DFT results

Compound, Symmetry, Functional, Result
SrPbZrTiO6, Pmm2, PBE, cell volume (Z = 1) 139.0 Å³
Zr3PtNi2Zn3, P-62m, PBEsol, cell volume 142.0 Å³; number of formula units Z 1; volume per atom 15.77 Å³
MgHfIrIn, F-43m, TM, cell volume 278.7 Å³; number of formula units Z 4
antiperovskite CdCNi3, Pm-3m, PBE, cell volume (Z = 1) 57.95 Å³; volume per atom 11.59 Å³
Zn2RhCu, P4mm, optB88-vdW, cell volume 53.25 Å³; number of atoms in the cell 4
chromium (Cr), Im-3m, r2SCAN, cell volume (2 atoms) 22.42 Å³
ZrPdGe, P-62m, HSE06, cell volume (Z = 3) 154.0 Å³
Nb4Ta4SiGe3, Amm2, PBEsol, cell volume 403.3 Å³; number of formula units Z 2; volume per atom 16.81 Å³